Calculated properties

| Compound | Symmetry | Functional | Result |
|---|---|---|---|
| Ta₃WSi₂C₆ | P3m1 | MACE-MPA-0 (machine-learned potential) | unit cell volume 151.9 Å³; number of formula units Z 1 |
| GeSi₁₀N₁₂ | I-43m | r²SCAN | unit cell volume 533.6 Å³; number of atoms in the cell 46 |